| Formula | Space group | Theory | Result |
|---|---|---|---|
| BaSn2TeSe2 | P-3m1 | r2SCAN+rVV10 | volume of the unit cell 190.4 Å³; number of formula units Z 1 |
| Ti3TaNb2W3Al3 | Cmm2 | PBEsol | unit cell volume 387.2 Å³; number of formula units Z 2 |
| SnPtS4 | Imma | HSE06 | conventional cell volume (24 atoms) 529.8 Å³ |
| Cd4Hg2Se4TeS | Cm | Stillinger-Weber (force field) | volume of the conventional unit cell 677.7 Å³; number of atoms in the cell 24 |
| CoRh2 | Cm | r2SCAN | cell volume V (12 atoms) 156.5 Å³ |
| Ti | Im-3m | vdW-DF2 | volume of the unit cell (2 atoms) 35.54 Å³ |
| MgCdHgSe3 | P3m1 | r2SCAN+SOC | unit cell volume 168.5 Å³; number of formula units Z 1 |
| face-centered cubic elemental ruthenium | - | PBE | unit cell volume 55.93 Å³; number of atoms in the cell 4 |